First-principles data

orthorhombic CrFe₂Ir₃ (#65) by r²SCAN → intraband plasma frequency 2.98 eV, rms Fermi velocity ⟨v_F²⟩^(1/2) 2.90 ×10⁵ m/s, figure of merit ρ_0λ 17.5 ×10⁻¹⁶ Ω m², plasma frequency along the direction where it is lowest 2.50 eV, max. plasma freq. 3.33 eV, ρ × λ (best axis) 14.2 ×10⁻¹⁶ Ω m²
tetragonal ScNiPt₆ (#123) by r²SCAN → V_zz(Sc) -0.55 ×10²¹ V/m², electric field gradient asymmetry η at the scandium nucleus 0.02, magnitude of the Sc quadrupole coupling constant 2.95 MHz, Sc NQR frequency ν_NQR (highest line) 0.632 MHz, electric field gradient asymmetry η at the nickel nucleus 0.89
triclinic BaSc₂(SeO₃)₄ (#2) by GW (G0W0 from r2SCAN) → calculated minimum direct band gap 6.87 eV, quasiparticle renormalization factor Z at the VBM 0.78, Z(CBM) 0.81, calculated E_g (with SOC) 6.86 eV, calculated lowest direct energy gap with spin–orbit effects 6.86 eV
rhombohedral NaSr₃CoO₆ (#167) by r2SCAN+U → magnitude of the Sr quadrupole coupling constant 66.6 MHz, Sr NQR frequency ν_NQR (highest line) 11.0 MHz, V_zz(Co) -17.2 ×10²¹ V/m², electric field gradient asymmetry η at the cobalt nucleus 0.00, magnitude of the Co quadrupole coupling constant 174 MHz, Co NQR frequency ν_NQR (highest line) 37.4 MHz
Sc4Mg3Al (P4/mmm) by r²SCAN (remark: metallic, and in good metals electrons carry most of the heat) → Wiedemann–Franz electronic thermal conductivity at 300 K 18 W/(m K), ratio of bulk to shear moduli (K/G) 1.75, longitudinal sound velocity 6.20 km/s, transverse sound velocity 3.53 km/s, Debye-averaged speed of sound 3.92 km/s, θ_Debye 415 K, κ_L,min 0.93 W/(m K)
NbIr₃(110) on a Hf₅Te₄(110) substrate, fit 3 by r2SCAN+rVV10 → ideal work of separation (W_sep) 3.20 J m⁻², minimum interfacial distance 2.52 Å, work function difference (film minus the substrate) 1.04 eV
Ga4NP2As (P3m1), P3m1 order with 30% unlike pairs by PBEsol → volume 18.4 Å³ per atom
ScTiFe2C (P4/mmm), on the lattice of ScMnFe2C by r²SCAN → density of electronic states g(E) within roughly 0.2 eV on either side of the Fermi level 0.616 states/eV per atom, spin polarization near the Fermi level -19.91 %, maximum spin magnetic moment on a single atom 2.594 μB
La2InTe (Cmcm) by r²SCAN → E_f -1.25 eV/atom
tetragonal Ti₃TaRu₂ (#123) by r²SCAN → abs. cross section per particle volume (small sphere in water, 400–700 nm) 8.8 μm²/μm³, abs. cross section per particle volume (small sphere in water, 700–1350 nm) 4.0 μm²/μm³
RhGaSb (F-43m) by r²SCAN → intraband plasma frequency 6.20 eV, rms Fermi velocity ⟨v_F²⟩^(1/2) 8.64 ×10⁵ m/s, figure of merit ρ_0λ 11.6 ×10⁻¹⁶ Ω m²
cubic BaPdAl (#198) by r²SCAN → V_zz(Ba) -3.05 ×10²¹ V/m², electric field gradient asymmetry η at the barium nucleus 0.00, magnitude of the Ba quadrupole coupling constant 17.4 MHz, Ba NQR frequency ν_NQR (highest line) 8.72 MHz, V_zz(Pd) 11.3 ×10²¹ V/m², electric field gradient asymmetry η at the palladium nucleus 0.00